Computed values

KHTe (P1, triclinic) was studied in HISS (remark: doubtful), where its cell volume V equals 178.3 Å³, its number of atoms in the cell equals 6 and its volume per atom equals 29.71 Å³.
Within r2SCAN, Na2Ni2USe4 (P-1) is found to have a unit-cell volume (Z = 1) of 197.7 Å³.